Computed values

At the r2SCAN meta-GGA level, In3AgPd2Y3 [P-62m] shows a Fermi velocity v_F (rms) of 0.45 ×10⁶ m/s, an ω_log of 11 meV, an α²F(ω)/ω-weighted RMS phonon energy of 13 meV, a product λ⟨ω²⟩ of electron-phonon coupling strength and mean-square phonon energy of 68 meV², an energy below which phonons contribute 50% of the EPC constant λ of 12 meV and a ħω_max of 23 meV.